{"formula": "orthorhombic Cu2NiF5", "sg": "Cmcm", "xc": "r2SCAN+U", "magnetic moment [Bohr magnetons per atom]": 0.38}
{"formula": "cubic ScPdAuGa", "sg": "F-43m", "xc": "revTPSS", "volume per atom [A^3/atom]": 16.5}
{"formula": "TaNbCo4Al6", "sg": "I4/mmm", "case": "-0.5% biaxial strain in the (100) plane", "xc": "PET-OMAD-S (machine-learned potential)", "strain-induced change in total energy [meV/atom]": 0.598, "mean in-plane stress σ∥ (positive = tensile) [GPa]": -1.514}
{"formula": "rhombohedral SrAg2Al", "sg": "R-3m", "xc": "DFT (r2SCAN)", "remark": "metallic, and in good metals electrons carry most of the heat", "κe (Wiedemann–Franz, 300 K) [W/(m K)]": 64, "bulk-to-shear modulus ratio": 2.03, "longitudinal wave speed cL [km s⁻¹]": 3.80, "transverse acoustic velocity [km s⁻¹]": 2.07, "Debye sound velocity vD [km s⁻¹]": 2.31, "Debye characteristic temperature [K]": 236, "minimum lattice thermal conductivity [W/(m K)]": 0.52}